compound & space group & theory & calculated bandgap [eV] \\
\hline
C₁₇H₁₅ClO₅ & P-1, #2 & r2SCAN+rVV10 & 2.41 \\
RbCuH2 & Fd-3m & r²SCAN & 2.42 \\